DFT results

At the r2SCAN level, SrCaPdSi3 (space group Fmmm) shows a field gradient Vzz (Sr) of -2.09 ×10²¹ V/m², a field gradient's asymmetry (Sr) of 0.58, a quadrupole coupling size (Sr) of 15.4 MHz, a highest NQR line (Sr) of 2.49 MHz, a field gradient Vzz (Ca) of -1.04 ×10²¹ V/m² and a field gradient's asymmetry (Ca) of 0.46.

According to r2SCAN, Ti3MoIr2 (space group P4/mmm) has a field gradient Vzz (Mo) of 10.1 ×10²¹ V/m², a field gradient's asymmetry (Mo) of 0.00, a quadrupole coupling size (Mo) of 5.38 MHz and a highest NQR line (Mo) of 1.61 MHz.

At the r2SCAN level, Ti3Ir2Ge3 (space group P-62m) shows a field gradient Vzz (Ti) of 5.62 ×10²¹ V/m², a field gradient's asymmetry (Ti) of 0.17, a quadrupole coupling size (Ti) of 33.5 MHz, a highest NQR line (Ti) of 7.17 MHz, a field gradient Vzz (Ge) of -9.26 ×10²¹ V/m² and a field gradient's asymmetry (Ge) of 0.74.

At the r2SCAN level, Hf3Zn2Al4 (space group C2/m) shows a field gradient Vzz (Zn) of 2.37 ×10²¹ V/m², a field gradient's asymmetry (Zn) of 0.02, a quadrupole coupling size (Zn) of 7.00 MHz and a highest NQR line (Zn) of 2.10 MHz.